crystal & symmetry & functional & result \\
\hline
Ag3AuRu2S6O24 & C2/m & r2SCAN meta-GGA & volume of the conventional unit cell 938.2 Å³; number of formula units Z 2 \\
K4Na2PBi & P-6m2 & r2SCAN meta-GGA & unit cell volume (8 atoms) 278.3 Å³ \\
In2SrBaO6 & Fm-3m & DFT (PBEsol) & unit-cell volume 582.1 Å³; number of formula units Z 4 \\
Pb6SeTe5 & P-3m1 & SevenNet-l3i5 (machine-learned potential) & unit cell volume 413.7 Å³; number of atoms in the cell 12 \\
ordered CdS0.2Se0.2Te0.6 & Cm & Stillinger-Weber (force field) & cell volume (20 atoms) 613.8 Å³; volume per atom 30.69 Å³ \\
YCoTi2N4 & P21/m & r2SCAN meta-GGA & unit cell volume 163.4 Å³; number of atoms in the cell 16 \\
TiFeB2O6 & C2/c & r²SCAN+U & cell volume (Z = 4) 339.2 Å³ \\
Sn2GaZr & I4/mmm & r2SCAN meta-GGA & unit-cell volume (8 atoms) 172.7 Å³ \\
Rh6Nb2B & P4/mmm & r2SCAN meta-GGA & unit-cell volume 125.1 Å³; number of atoms in the cell 9 \\
InCu3Ag2 & P-62m & AM05 & volume of the conventional unit cell 89.60 Å³; number of atoms in the cell 6 \\
lithium chloride (LiCl) & F-43m & DFT (PBE) & cell volume (8 atoms) 167.8 Å³ \\
MoTi2HfSi4 & Pmm2 & DFT (PBE) & conventional cell volume (8 atoms) 124.8 Å³ \\
V2GaLaO8 & P-3m1 & r2SCAN meta-GGA & unit cell volume (Z = 1) 169.2 Å³ \\
ordered Mg1.5Cd1.5Rh & P-62m & r2SCAN meta-GGA & unit-cell volume (8 atoms) 145.1 Å³ \\
In2GaAl2BAs6 & Cm & r2SCAN meta-GGA & cell volume V (Z = 2) 548.3 Å³ \\
CoKTe2 & R3m & DFT (PBEsol) & cell volume (hexagonal axes) 306.7 Å³; number of formula units Z 3; volume per atom 25.56 Å³ \\
Pt2Pd3V & Cmmm & r2SCAN meta-GGA & unit cell volume (Z = 2) 177.1 Å³ \\
CdAg2GeTe4 & I-4 & r²SCAN+rVV10 & unit cell volume 506.7 Å³; number of formula units Z 2; volume per atom 31.67 Å³ \\
Ti2TaN3 & Amm2 & HSE06 hybrid DFT & volume of the conventional unit cell (12 atoms) 119.8 Å³ \\
lanthanum bromide (LaBr3) & Cmcm & HSE06+D3(BJ) & volume of the conventional unit cell (Z = 4) 470.1 Å³ \\
Al2Te2S & R-3m & r²SCAN+rVV10 & cell volume V (hexagonal axes, 15 atoms) 369.6 Å³; volume per atom 24.64 Å³ \\
PbHgSSe & R3m & SevenNet-l3i5 (machine-learned potential) & conventional cell volume (hexagonal axes) 307.8 Å³; number of formula units Z 3 \\
W2Nb5Ta5 & C2/m & r2SCAN meta-GGA & cell volume V 422.4 Å³; number of formula units Z 2 \\
Ni7Zr2 & C2/m & MACE-MPA-0 (machine-learned potential) & unit cell volume 235.2 Å³; number of atoms in the cell 18; volume per atom 13.07 Å³ \\
Mn4TmP2 & P4_2/mnm & DFT (PBE) & unit cell volume (14 atoms) 177.8 Å³; volume per atom 12.70 Å³ \\
AlB2N3 & R-3c & rev-vdW-DF2 & unit cell volume (hexagonal axes, Z = 6) 371.4 Å³ \\
ordered Rb2K0.5Na0.5Sb & P-6m2 & PET-OMAD-S (machine-learned potential) & volume of the conventional unit cell 340.8 Å³; number of atoms in the cell 8 \\
Ga2Cr3Nb3 & R32 & PET-OMat-S (machine-learned potential) & unit-cell volume (hexagonal axes) 357.0 Å³; number of atoms in the cell 24; volume per atom 14.87 Å³ \\
Sc4Ge2C & I4/mmm & r2SCAN meta-GGA & conventional cell volume (Z = 2) 265.7 Å³ \\
ZnPdAs & F-43m & mBEEF & volume of the unit cell (12 atoms) 203.0 Å³ \\
LaBaN & P4/nmm & r²SCAN+D3(BJ)-ATM & unit cell volume 189.3 Å³; number of atoms in the cell 6 \\
AgNaGeS3 & Cc & r²SCAN+rVV10 & volume of the conventional unit cell (24 atoms) 524.2 Å³; volume per atom 21.84 Å³ \\